Computed values

r²SCAN+rVV10 predicts that an Ir3Si(001)/hexagonal BN(0001) stack (remark: this method failed a lab check: work of separation) has an ideal work of separation of 0.61 J/m^2.

r²SCAN+rVV10 predicts that an Ir(100)/TaSb2(001) stack, fit 4 has an ideal work of separation of 4.90 J/m^2, a shortest nearest-neighbor distance across the interface of 2.46 angstrom and a work function difference (Ir minus TaSb2) of 1.97 eV.

r²SCAN+rVV10 predicts that a Cr3Si(100)/Ru(0001) stack has an ideal work of separation of 5.35 J/m^2, a shortest nearest-neighbor distance across the interface of 2.41 angstrom and a work function difference (Cr3Si minus Ru) of -0.655 eV.

r²SCAN+rVV10 predicts that a HoAuSn(110)/CuGaS2(101) stack has an ideal work of separation of 1.36 J/m^2, a shortest nearest-neighbor distance across the interface of 2.45 angstrom and a dipole potential step across the interface of -0.831 eV.

r²SCAN+rVV10 predicts that an Au(111)/Mg4Ta2O9(0001) stack (remark: this method failed a lab check: work of separation) has an ideal work of separation of 0.844 J/m^2.

r²SCAN+rVV10 predicts that a Bi2Al4O9(100)/CdSnP2(110) stack has an ideal work of separation of 0.68 J/m^2, a shortest nearest-neighbor distance across the interface of 1.65 angstrom and a dipole potential step across the interface of -1.27 eV.

r²SCAN+rVV10 predicts that Pb(001) deposited on Ti-terminated Ti2GaC(0001) (211 MAX type) has an ideal work of separation of 2.57 J/m^2, a work of adhesion (lesser of the work of separation and twice the metal surface energy) of 0.93 J/m^2, a contact angle θ of 0 ° and a film–substrate separation of 2.38 angstrom.

r²SCAN+rVV10 gives a ScAs(100)/RuO2(110) stack an ideal work of separation of 2.17 J/m^2, a shortest nearest-neighbor distance across the interface of 2.03 angstrom and a work function difference (ScAs minus RuO2) of -1.17 eV.

r²SCAN+rVV10 gives P42/mnm IrO2(100) on I4/mmm TiAl3(112) an ideal work of separation of 4.74 J/m^2, a shortest nearest-neighbor distance across the interface of 1.76 angstrom and a work function difference (IrO2 minus TiAl3) of 1.89 eV.

r²SCAN+rVV10 predicts that a K(100)/InBi(001) stack has an ideal work of separation of 1.02 J/m^2, a shortest nearest-neighbor distance across the interface of 3.46 angstrom and a work function difference (K minus InBi) of -2.25 eV.

r²SCAN+rVV10 gives a Fe(110)/Tc(0001) stack an ideal work of separation of 4.88 J/m^2, a shortest nearest-neighbor distance across the interface of 2.43 angstrom and a work function difference (Fe minus Tc) of 0.362 eV.

r²SCAN+rVV10 gives P63mc BeO(11-20) on I-42d CuGaS2(101) an ideal work of separation of 0.336 J/m^2, a shortest nearest-neighbor distance across the interface of 2.08 angstrom and a dipole potential step across the interface of -0.498 eV.

r²SCAN+rVV10 gives a Nb3B2(110)/Sr4P2O(001) stack (remark: this method failed a lab check: work of separation) an ideal work of separation of 1.56 J/m^2.

r²SCAN+rVV10 gives Fm-3m ThGe(100) on Fm-3m TiC(100) an ideal work of separation of 2.40 J/m^2, a shortest nearest-neighbor distance across the interface of 2.06 angstrom and a work function difference (ThGe minus TiC) of -0.769 eV.

r²SCAN+rVV10 gives a Rh(111)/Pm(0001) stack an ideal work of separation of 4.29 J/m^2, a shortest nearest-neighbor distance across the interface of 2.54 angstrom and a work function difference (Rh minus Pm) of 1.87 eV.

r²SCAN+rVV10 gives a SnS2(0001)/hexagonal MoTe2(0001) stack an ideal work of separation of 0.30 J/m^2, a shortest nearest-neighbor distance across the interface of 3.86 angstrom and a dipole potential step across the interface of 0.27 eV.